Simulation summary

La<sub>2</sub>Bi<sub>4</sub>O<sub>6</sub>Te<sub>3</sub> (space group C2/m) by r2SCAN+rVV10 → conventional cell volume 620.4 Å³, number of formula units Z 2
GdCuSnSe<sub>2</sub>S (space group Cmcm) by DFT-r2SCAN → conventional cell volume (Z = 4) 551.8 Å³, volume per atom 22.99 Å³
InPt (space group Pm-3m) by DFT-PBEsol → conventional cell volume (2 atoms) 34.89 Å³
Bi<sub>2</sub>CuGaO<sub>6</sub> (space group R3) by DFT-HSE06 → conventional cell volume (hexagonal axes) 360.3 Å³, number of formula units Z 3